DFT results

LaSbSe [P4/nmm] by r²SCAN+rVV10 => imaginary part of the interband dielectric function at 0.5 eV 0.84, imaginary part of the interband dielectric function at 1 eV 11, imaginary part of the interband dielectric function at 1.25 eV 11, imaginary part of the interband dielectric function at 1.5 eV 5.2, imaginary part of the interband dielectric function at 2 eV 3.7
HfTi4Ir5 [P4/mmm] by r2SCAN => imaginary part of the interband dielectric function at 0.5 eV 58, imaginary part of the interband dielectric function at 0.75 eV 22, imaginary part of the interband dielectric function at 1 eV 17, imaginary part of the interband dielectric function at 1.25 eV 20, imaginary part of the interband dielectric function at 1.5 eV 20, imaginary part of the interband dielectric function at 2 eV 26
Mg4NiRh5 [P4/mmm] by r2SCAN => imaginary part of the interband dielectric function at 3 eV 10, imaginary part of the interband dielectric function at 5 eV 5.3
Ca2EuAsCl3 [P4/mmm] by r²SCAN+rVV10 => imaginary part of the interband dielectric function at 3 eV 2.6, imaginary part of the interband dielectric function at 5 eV 3.2
AuMg3Pt [Fmmm] by r2SCAN => imaginary part of the interband dielectric function at 0.5 eV 96, imaginary part of the interband dielectric function at 0.75 eV 34, imaginary part of the interband dielectric function at 1 eV 18, imaginary part of the interband dielectric function at 1.25 eV 18, imaginary part of the interband dielectric function at 1.5 eV 20, imaginary part of the interband dielectric function at 2 eV 12
Cu2PdSiTe4 [I-42m] by r²SCAN+rVV10 => imaginary part of the interband dielectric function at 0.5 eV 57, imaginary part of the interband dielectric function at 0.75 eV 20, imaginary part of the interband dielectric function at 1 eV 11, imaginary part of the interband dielectric function at 1.25 eV 6.7, imaginary part of the interband dielectric function at 1.5 eV 4.1, imaginary part of the interband dielectric function at 2 eV 5.7
YMnNi2 [R-3m] by r2SCAN => imaginary part of the interband dielectric function at 0.5 eV 70, imaginary part of the interband dielectric function at 0.75 eV 44, imaginary part of the interband dielectric function at 1 eV 33, imaginary part of the interband dielectric function at 1.25 eV 29, imaginary part of the interband dielectric function at 1.5 eV 26, imaginary part of the interband dielectric function at 2 eV 21
AsSe2Sn6Te3 [C2/m] by r²SCAN+rVV10 => imaginary part of the interband dielectric function at 0.5 eV 15, imaginary part of the interband dielectric function at 0.75 eV 5.3, imaginary part of the interband dielectric function at 1 eV 10, imaginary part of the interband dielectric function at 1.25 eV 30, imaginary part of the interband dielectric function at 1.5 eV 56, imaginary part of the interband dielectric function at 2 eV 48
Ag6InZn6 [P6/mmm] by r2SCAN => imaginary part of the interband dielectric function at 3 eV 7.9, imaginary part of the interband dielectric function at 5 eV 3.2
Hf2WZn [P4/mmm] by r2SCAN => imaginary part of the interband dielectric function at 3 eV 18, imaginary part of the interband dielectric function at 5 eV 12
HfNb8B12 [Immm] by r2SCAN => imaginary part of the interband dielectric function at 3 eV 16, imaginary part of the interband dielectric function at 5 eV 12
Ca3SnZn2 [Cmmm] by r2SCAN => imaginary part of the interband dielectric function at 0.5 eV 41, imaginary part of the interband dielectric function at 0.75 eV 18, imaginary part of the interband dielectric function at 1 eV 13, imaginary part of the interband dielectric function at 1.25 eV 15, imaginary part of the interband dielectric function at 1.5 eV 15, imaginary part of the interband dielectric function at 2 eV 12
Ho4Sb3 [I-43d] by r²SCAN+rVV10 => imaginary part of the interband dielectric function at 3 eV 12, imaginary part of the interband dielectric function at 5 eV 11
BaGa2Mg3 [Immm] by r2SCAN => imaginary part of the interband dielectric function at 3 eV 15, imaginary part of the interband dielectric function at 5 eV 2.8
AgAuSe [C2/m] by r2SCAN => imaginary part of the interband dielectric function at 3 eV 11, imaginary part of the interband dielectric function at 5 eV 8.8
Ag2AlMg [Fm-3m] by r2SCAN => imaginary part of the interband dielectric function at 3 eV 13, imaginary part of the interband dielectric function at 5 eV 2.3
GdPb3 [Pm-3m] by r2SCAN => imaginary part of the interband dielectric function at 0.5 eV 77, imaginary part of the interband dielectric function at 0.75 eV 48, imaginary part of the interband dielectric function at 1 eV 40, imaginary part of the interband dielectric function at 1.25 eV 50, imaginary part of the interband dielectric function at 1.5 eV 35, imaginary part of the interband dielectric function at 2 eV 20
Al18Mg3W2 [Fd-3m] by r2SCAN => imaginary part of the interband dielectric function at 0.5 eV 114, imaginary part of the interband dielectric function at 0.75 eV 69, imaginary part of the interband dielectric function at 1 eV 52, imaginary part of the interband dielectric function at 1.25 eV 59, imaginary part of the interband dielectric function at 1.5 eV 55, imaginary part of the interband dielectric function at 2 eV 40
S6SnTa3 [P6_3/mcm] by r2SCAN => imaginary part of the interband dielectric function at 3 eV 8.6, imaginary part of the interband dielectric function at 5 eV 12
AsS2Sc4Si [P2/m] by r2SCAN => imaginary part of the interband dielectric function at 0.5 eV 2.6, imaginary part of the interband dielectric function at 0.75 eV 4.6, imaginary part of the interband dielectric function at 1 eV 6.9, imaginary part of the interband dielectric function at 1.25 eV 8.7, imaginary part of the interband dielectric function at 1.5 eV 10, imaginary part of the interband dielectric function at 2 eV 12
Co2WAl [P4/mmm] by r2SCAN => imaginary part of the interband dielectric function at 3 eV 18, imaginary part of the interband dielectric function at 5 eV 13
Ir5MoNb4 [P4/mmm] by r2SCAN => imaginary part of the interband dielectric function at 3 eV 28, imaginary part of the interband dielectric function at 5 eV 14
AuCu3La2Sn4 [P-4m2] by r2SCAN => imaginary part of the interband dielectric function at 3 eV 13, imaginary part of the interband dielectric function at 5 eV 7.5
Y7Pt2S2 [Imm2] by r2SCAN => imaginary part of the interband dielectric function at 3 eV 6.7, imaginary part of the interband dielectric function at 5 eV 7.8
Ca2GeNi2 [C2/c] by r2SCAN => imaginary part of the interband dielectric function at 3 eV 8.9, imaginary part of the interband dielectric function at 5 eV 5.3
Cu4Rh2Sr [I4/mmm] by r2SCAN => imaginary part of the interband dielectric function at 3 eV 12, imaginary part of the interband dielectric function at 5 eV 5.4
La2OScY [P4/mmm] by r²SCAN+rVV10 => imaginary part of the interband dielectric function at 0.5 eV 44, imaginary part of the interband dielectric function at 0.75 eV 35, imaginary part of the interband dielectric function at 1 eV 40, imaginary part of the interband dielectric function at 1.25 eV 33, imaginary part of the interband dielectric function at 1.5 eV 22, imaginary part of the interband dielectric function at 2 eV 17
MoPtZr2 [P4/mmm] by r2SCAN => imaginary part of the interband dielectric function at 3 eV 17, imaginary part of the interband dielectric function at 5 eV 12
Ag3Al4InLa2 [P-4m2] by r2SCAN => imaginary part of the interband dielectric function at 3 eV 11, imaginary part of the interband dielectric function at 5 eV 7.0
Au2Ca2GaMg3 [Cm] by r2SCAN => imaginary part of the interband dielectric function at 0.5 eV 97, imaginary part of the interband dielectric function at 0.75 eV 53, imaginary part of the interband dielectric function at 1 eV 39, imaginary part of the interband dielectric function at 1.25 eV 23, imaginary part of the interband dielectric function at 1.5 eV 16, imaginary part of the interband dielectric function at 2 eV 15
HfMoNb2 [Immm] by r2SCAN => imaginary part of the interband dielectric function at 3 eV 19, imaginary part of the interband dielectric function at 5 eV 15
D019 GaTi3 by r2SCAN => imaginary part of the interband dielectric function at 0.5 eV 82, imaginary part of the interband dielectric function at 0.75 eV 61, imaginary part of the interband dielectric function at 1 eV 49, imaginary part of the interband dielectric function at 1.25 eV 37, imaginary part of the interband dielectric function at 1.5 eV 24, imaginary part of the interband dielectric function at 2 eV 24